According to r²SCAN + spin-orbit coupling, TiFeIrGe in F$\bar{4}$3m has a magnetocrystalline anisotropy K of -2.45 MJ/m³ and a magneto-crystalline anisotropy energy E$_{MCA}$ of -0.83 meV per magnetic atom.
At the HISS level, YVO$_{4}$ in I4$_{1}$/amd (on the r2SCAN structure) shows a calculated direct band gap of 5.21 eV. In experiments on it, the band gap is 3.5 eV.
At the r2SCAN level, CaBeGe in P4/nmm shows a rigidity modulus of 48 GPa and an elastic modulus of 115 GPa.
According to HSE06, Y$_{2}$MnO$_{2}$Se$_{2}$ in Cmc2$_{1}$ has a calculated energy band gap of 2.66 eV.
At the r2SCAN level, the (10-11) surface of Ca3SeS2 in P-3m1 (ending in half a plane of Se over Ca, from the bulk band edges) shows a surface ionization potential of 5.38 eV.
At the r²SCAN+rVV10 level, K$_{6}$Po$_{2}$Se in Immm shows a VB1–VB2 splitting of 0.00 eV.
At the r²SCAN+rVV10 level, SrLa$_{2}$Te$_{3}$ in P$\bar{3}$m1 shows a CIE 1976 lightness of 47, a CIELAB a* of 6, a b* coordinate in CIELAB colour space of 0.00 and a chroma (C*$_{ab}$) of 6.
According to r²SCAN+rVV10, Fe$_{2}$Ga$_{2}$S$_{5}$ in P$\bar{3}$m1 (-1.2% uniaxial strain along [11-20]) (remark: not the ground state) has a minimum optical phonon frequency ω$_{min}$ at the Γ point (imaginary modes negative) of -416.9 cm^-1.
At the HSE06 level, Tl$_{2}$CdTe$_{4}$ in I$\bar{4}$ shows a calculated direct band gap of 0.70 eV.
At the r²SCAN+rVV10 level, C$_{12}$H$_{11}$N$_{3}$O$_{3}$ in P$\bar{1}$ shows an E above hull of 323 meV atom⁻¹, a cohesive energy of 4.98 eV per atom and a mass per unit volume of 1.55 g cm⁻³.
At the r2SCAN level, ZrRh$_{4}$Zn$_{2}$In in P4/mmm shows an elastic constant C$_{11}$ of 291 GPa, an elastic constant C$_{12}$ of 115 GPa, an elastic constant C$_{13}$ of 152 GPa, an elastic constant C$_{33}$ of 255 GPa, an elastic constant C$_{44}$ of 90.8 GPa and an elastic constant C$_{66}$ of 67.9 GPa.
According to r2SCAN, M-type LuTaO$_{4}$ has a ⟨q$_{Bader}$⟩(Lu) of 2.28 e, a ⟨q$_{Bader}$⟩(Ta) of 2.96 e and a ⟨q$_{Bader}$⟩(O) of -1.31 e.
According to r²SCAN + spin-orbit coupling, WMoS$_{4}$ in P$\bar{3}$m1 (remark: The undoped crystal's own electrons and holes change the coefficient by 10 μV/K or more up to 10¹⁸ per cm³ at 900 K, and the second set's often at heavier doping and lower temperature too. Those values hang on the gap, and on giving electrons and holes the same relaxation time. r2SCAN usually makes a gap too narrow. HSE06 gives these bands a gap of 1.33 eV) has an undoped electrical conductivity over relaxation time at 600 K of 0.00067 ×10¹⁸ per Ω m s and an undoped electrical conductivity over relaxation time at 900 K of 0.025 ×10¹⁸ per Ω m s.
According to OFR2, SrRuZnH$_{6}$ in R3m has a calculated direct band gap of 2.410 eV.
According to r²SCAN+rVV10, SiPBr in Pmn21 has an E above hull of 13 meV atom⁻¹, a cohesive energy of 3.74 eV per atom and a mass per unit volume of 3.18 g cm⁻³.
According to r²SCAN + spin-orbit coupling, VNi$_{3}$Pt in Cm has a spin magnetization of 0.20 T.
According to HSE06 + spin-orbit coupling, Mg0.1875Cd0.0625Zn0.75O/Mg0.3125Cd0.0625Zn0.625O on In0.3125Ga0.6875N(0001) (remark: this method failed a lab check: barrier for holes) has a valence band offset of the first layer with respect to the second layer of -0.00165 eV.
According to r²SCAN + spin-orbit coupling, Rb$_{2}$MnSe$_{3}$ in Cmcm has an orbital moment μ$_{L}$ of Mn for spins parallel to the c axis of 0.051 Bohr magnetons.
At the r2SCAN level, C15 SrRh$_{2}$ shows a saturation magnetization of 0.11 T and a degree of spin polarisation at the Fermi energy of -35 %.
At the MACE-MPA-0 (machine-learned potential) level, HfNb$_{3}$CN$_{2}$(010) surface in Imm2 (11.1 Å film) shows a surface energy per unit area of 1.61 J/m^2.
According to HSE06, Ge$_{5}$Si$_{7}$ in Pm has a calculated widest band gap in the vicinity of the Fermi level of 0.909 eV and a calculated gap between the highest occupied and lowest unoccupied levels of 0.909 eV.
At the r2SCAN level, YScS$_{3}$(101) surface in Pnma shows a surface energy per unit area of 0.77 J/m^2.
At the r²SCAN+rVV10 level, In$_{7}$GaP$_{8}$ in F$\bar{4}$3m shows a cell volume per atom of 24.8 Å3/atom.
At the SevenNet-0 (machine-learned potential) level, FeB-type MnB in Pnma (-0.75% biaxial strain in the (010) plane) shows a strain energy of 0.808 meV atom⁻¹ and a direction-averaged in-plane stress σ$_{ip}$ (positive for tension) of -2.044 GPa.
According to optB88-vdW, NdAlGe in I4$_{1}$md has a ΔE$_{f}$ of -0.72 eV per atom.
At the r2SCAN level, PtBeSi in Pnma shows an average Bader volume of Pt of 25.1 Å³, an average Bader volume of Be of 2.1 Å³ and an average Bader volume of Si of 12.5 Å³.
At the r2SCAN level, Ba$_{3}$Ca in Immm shows an elastic constant C$_{11}$ of 15.6 GPa, an elastic constant C$_{12}$ of 7.8 GPa, an elastic constant C$_{13}$ of 8.0 GPa, an elastic constant C$_{22}$ of 19.9 GPa, an elastic constant C$_{23}$ of -0.3 GPa and an elastic constant C$_{33}$ of 24.3 GPa.
According to r²SCAN+rVV10, non-crystalline Si$_{0.342}$C$_{0.658}$:H (27 at.% H, 2.115 g/cm3) (remark: a learned potential made the glass) has a 300 K min. thermal conductivity (Cahill-Pohl) of 1.6 W/m·K, a high-temperature k$_{min}$ from the Cahill model of 2.3 W/m·K, a longitudinal elastic wave speed of 8.69 km s⁻¹ and a shear-wave velocity V$_{S}$ of 5.35 km s⁻¹.
At the rVV10 level, Ca$_{4}$PdCuZn$_{2}$ in P$\bar{6}$m2 shows a cell volume per atom of 28.0 Å3/atom.
According to r²SCAN+rVV10, Y$_{10}$Sb$_{3}$Te$_{3}$ in P$\bar{6}$2m has a partial DOS of Y 4d states at E$_{F}$ per eV and Y atom of 0.63, a partial DOS of Sb 5s states at E$_{F}$ per eV and Sb atom of 0.004, a partial DOS of Sb 5p states at E$_{F}$ per eV and Sb atom of 0.071, a partial DOS of Te 5s states at E$_{F}$ per eV and Te atom of 0.005 and a partial DOS of Te 5p states at E$_{F}$ per eV and Te atom of 0.061.
According to strained cells' stresses (r²SCAN+rVV10), SiS in Cmc21 has a longitudinal modulus used as AMSET input of 63 GPa.
At the r²SCAN with HSE06 band edges level, substitutional N on the O site in SrB$_{2}$O$_{4}$ in Pbcn (site 8d at 0.21 0.35 0.15, in the growth that favours it most) shows a defect formation energy at mid-gap of 1.97 eV.